Simulation summary

Rh2Pt8Sn (C2/m) by r2SCAN => resistivity times mean free path along worst axis 14.3 ×10⁻¹⁶ Ω m², spin polarisation of current 18 %
Y2Cu3 (Cmcm) by r2SCAN => resistivity times mean free path along worst axis 27.4 ×10⁻¹⁶ Ω m²
CaNiCu (Imma) by r2SCAN => resistivity times mean free path along worst axis 21.3 ×10⁻¹⁶ Ω m²
Ta4Ru5Zn (P4/mmm) by r2SCAN => resistivity times mean free path along worst axis 143 ×10⁻¹⁶ Ω m², spin polarisation of current 13 %
SrPt2Ge (Pnma) by r2SCAN => resistivity times mean free path along worst axis 31.4 ×10⁻¹⁶ Ω m²
Ca2Ir2Zn3In (Cm) by r2SCAN => resistivity times mean free path along worst axis 37.2 ×10⁻¹⁶ Ω m²
Zr6Rh5Pd (Immm) by r2SCAN => resistivity times mean free path along worst axis 13.4 ×10⁻¹⁶ Ω m²
PdCrTe6 (P-1) by r2SCAN+rVV10 => resistivity times mean free path along worst axis 55.5 ×10⁻¹⁶ Ω m²